First-principles data

Formula & Space group & Method & m$_{h}$* along the heaviest direction [mₑ] & Splitting between the top two valence bands at the VBM [eV] & Minimum VB1–VB2 splitting over states near the VBM [eV] & Absolute VBM offset between spin channels [eV] \\
\hline
SrCa$_{2}$Sb$_{2}$ & P$\bar{3}$m1 & r2SCAN+rVV10 & 1.83 & 0.48 & 0.37 & 0.00 \\